{"formula": "YNi4Cd", "sg": "F-43m, No. 216", "xc": "DFT-r2SCAN", "states at the Fermi level per eV per atom of its element (Y 4d)": 0.16, "states at the Fermi level per eV per atom of its element (Ni 3d)": 0.59, "states at the Fermi level per eV per atom of its element (Cd 4d)": 0.004}
{"formula": "CaRhTeO6", "sg": "P-31c, No. 163", "xc": "DFT-r2SCAN", "net moment [μB per atom]": 0.11}